Calculations on tetragonal CuCo4Sr2Sb3 (P-4m2, no. 115) (on the lattice of Sr2Rh4CuSb3) with r²SCAN yield a mean nearest-neighbour distance of 2.751 Å and an avg. 1NN shell distance (Co site) of 2.600 Å.
With r²SCAN, we obtain for orthorhombic Pt2RhNi (Cmmm, no. 65) a net spin moment of 0.43 μB per atom.
With r²SCAN, we obtain for orthorhombic Pt2ScSi (Cmcm, no. 63) a Pt–Si nearest-neighbor distance of 2.43 Å and a Sc–Si nearest-neighbor distance of 2.77 Å.
Calculations on Gd2TeO6 (P212121) with r2SCAN shifted to the HSE06 gap yield a static refractive index n(0) of 1.92, an ε_inf of 3.70, an optical constant n at 589 nm of 1.95, an optical birefringence (λ → ∞) of 0.015, a birefringence at 589 nm of 0.015 and a constringence of 46.
Calculations on Pb substituting for Pd in TaPd (P4/nmm) (1 in 16) with r²SCAN yield a DOS within ~0.4 eV of EF of 0.646 states/eV per atom.
Calculations on tetragonal TaCu2AgSe4 (P-42m, no. 111) with r2SCAN+rVV10 and r2SCAN yield an αe of 0.192, an electron polaron stabilization energy of 4.8 meV, an electron-polaron mass m_pol of 1.1 m_0, a hole Fröhlich parameter αh of 0.163, a hole-polaron binding energy Eb of 4.1 meV and a polaron mass for holes of 0.76 m_0.
With HSE, we obtain for tetragonal BaNa2SiO4 (I-42m, no. 121) a calculated direct band gap of 5.86 eV and a calculated band gap including spin-orbit coupling of 5.75 eV.
With r2SCAN+rVV10, we obtain for a SrBi2O4(100) [C2/m]/gold(III) oxide (010) [Fdd2] stack a work of separation of 1.15 J m⁻², a shortest distance across the interface of 2.01 Å and an interfacial dipole of -2.78 eV.
With r2SCAN + SOC, we obtain for monoclinic As2Se3 a valence-band spin splitting Δv of 0.00 meV, a valence-band spin-splitting constant of 0.00 eV Å, a spin splitting of the conduction band of 0.00 meV and a coefficient α of the linear-in-k spin splitting in the conduction band of 0.00 eV Å.
Calculations on monoclinic Hg2MgS3 (Cc, no. 9) (+2.4% uniaxial strain along [010]) with GGA-PBEsol yield a wavenumber of the lowest-lying optical phonon at the Brillouin zone centre (negative if imaginary) of 23.49 cm-1.
Calculations on cubic Cr2FeO4 (Fd-3m, no. 227) with r2SCAN+D3 (remark: D3 may have made this false) yield a formation energy of -2.17 eV/atom. When it is measured, the formation enthalpy is -1444.7 kJ/mol (chromite, 298 K).
With r²SCAN, we obtain for Ca5Sn4 (C2/m) an electronic density of states N(EF) with SO coupling of 0.34 per eV per atom.
Calculations on trigonal HgCd2Se3 (P3m1, no. 156) with r²SCAN (remark: without LO-TO splitting) yield a top zone-centre optical mode of 188 cm-1.
Calculations on a Sr_i center in tetragonal Sr4As2O (I4/mmm, no. 139) (in the growth that favours it most) with r2SCAN+rVV10 with HSE06 band edges (remark: further charges may be stable) yield a defect formation energy of the +2 charge state for EF at the valence band edge of -1.31 eV and a defect formation energy of the 0 charge state for EF at the valence band edge of 2.32 eV.
With r2SCAN+U, we obtain for Rb2KWF6 (Fm-3m) a Curie–Weiss θ of -1.1 K.
Calculations on orthorhombic Pt2Ru (Immm, no. 71) with r²SCAN yield a 450 nm reflectance of 74 %, a 550 nm reflectance of 75 %, a 633 nm reflectance of 76 % and a 650 nm reflectance of 76 %.
With r2SCAN+D4, we obtain for braunite Mn7SiO12 a C33 of 319 GPa, a C44 of 81.1 GPa and a C66 of 51.6 GPa.
Calculations on tetragonal Pd4TiHf2Sb4 (I-42m, no. 121) with r²SCAN (remark: signs depend on the cell's orientation) yield a clamped-ion electro-optic coefficient r41 of 1.75 pm/V and a clamped-ion electro-optic coefficient r63 of 1.67 pm/V.
With r²SCAN, we obtain for the (110) facet of tetragonal Cu4Au5Mg (P4/mmm, no. 123) (9.0 Å film) (remark: doubtful) a DOS within ~0.2 eV of EF of 0.245 states/eV per atom.
With r²SCAN, we obtain for rhombohedral GaSb3P6O24 (R3, no. 146) (remark: signs depend on the cell's orientation) a piezoelectric constant e11 of 0.01 C/m², a piezoelectric constant e14 of 0.00 C/m², a piezoelectric constant e15 of -0.04 C/m², a piezoelectric constant e22 of -0.02 C/m², a piezoelectric constant e31 of -0.06 C/m² and a piezoelectric constant e33 of -0.07 C/m².
With r2SCAN shifted to the HSE06 gap, we obtain for tetragonal Cu3Ba6N5 (P4_2mc, no. 105) a calculated absorption onset energy minus bandgap of 0.54 eV, a direct absorption edge (α = 10 μm⁻¹) of 2.08 eV, a direct absorption coefficient at 589 nm of 11 per μm and an ideal solar conversion efficiency of a 0.5 micron thick PV cell without phonon-assisted absorption of 19.2 %.
Calculations on orthorhombic Bi2BrF5 (Immm, no. 71) with r²SCAN yield an electron band mass of 0.47 m_0.
With r2SCAN+rVV10, we obtain for hexagonal ordered LiCaSb0.75As0.25 (P-62m, no. 189) a volume of 24.0 Å³ per atom.
Calculations on Sc2YGaN4 (R3m) with vdW-DF3-opt1 yield a formation energy of -1.60 eV/atom.